First-principles data

formula & space group & case & method & isotropic part of the surface stress tensor (positive for tension) [N/m] \\
\hline
ZrIn & P4/mmm & (100) surface, ending in half a plane of In over Zr & r2SCAN meta-GGA & 0.9 \\
(201)-oriented Sc₄S₃ surface & Cmmm & terminated by Sc₄S₃ over Sc₄S₃ & r2SCAN meta-GGA & 1.6 \\
(112)-oriented CdZnSe₂ surface & P4̄m2 & terminated by Se over CdZn & r2SCAN+rVV10 & 0.4 \\
BiMoO4 & Cmcm & (100) surface, ending in BiMoO4 over BiMoO4 & r2SCAN meta-GGA & 0.8 \\
(101̄0)-oriented Mg₅Pd₂ surface & P6₃/mmc & terminated by a half layer of Mg over Mg & r2SCAN meta-GGA & 1.6 \\
(101)-oriented Sc₃Ru₂Sn surface & P4/mmm & terminated by Ru over Sc & r2SCAN meta-GGA & 1.5 \\
(116)-oriented ZrIn₂ surface & I4₁/amd & terminated by ZrIn₂ over ZrIn₂ & r2SCAN meta-GGA & 2.2 \\
(100)-oriented Sr₅As₄ surface & Cmce & terminated by As over 2 Sr & r2SCAN+rVV10 & 0.2 \\
SnV2O6 & P-31m & (10-12) surface, ending in O over V, O and O & r2SCAN meta-GGA & -0.5 \\
(112̄)-oriented Ba₃Mg₂Sb₄ surface & C2/m & terminated by Mg over Sb & r2SCAN+rVV10 & 0.4 \\
Bi2AlSe2BrCl4 & P-1 & (010) surface, ending in half a plane of Br over Cl & r2SCAN+rVV10 & 0.0 \\
Zn2OS & I-42d & (110) surface, ending in Zn over OS & r2SCAN meta-GGA & 0.0 \\
(100)-oriented Cu₃Si surface & Pmmn & terminated by Cu₃Si over Cu₃Si & r2SCAN meta-GGA & 4.2 \\
(101̄0)-oriented PrMgPt surface & P6̄2m & terminated by Pr over Pt & r2SCAN meta-GGA & 0.4 \\
(110)-oriented TaNiB surface & Cmcm & terminated by Ta over Ni & r2SCAN meta-GGA & 1.4 \\
(010)-oriented C₁₂H₆KN₄O₂S surface & P2₁/m & terminated by O over KC₁₂N₄H₆S & r2SCAN+rVV10 & -0.1 \\
(101̄0)-oriented LaPt₅ surface & P6/mmm & terminated by a half layer of LaPt over Pt & r2SCAN meta-GGA & 0.7 \\
(110)-oriented L12 Ti₃Hg surface & - & terminated by a half layer of TiHg over 2 Ti & r2SCAN meta-GGA & 0.6 \\
(001)-oriented LaBi₂O₄I surface & P4/mmm & terminated by a half layer of I over Bi & r2SCAN meta-GGA & 0.5 \\
(111)-oriented C₂₂H₂₄CuN₄O₄ surface & P1̄ & terminated by H over a half layer of H, a half layer of H and NH & r2SCAN+rVV10 & 0.0 \\
BaZrN2 & P4/nmm & (001) surface, ending in Ba over N & r2SCAN meta-GGA & 2.2 \\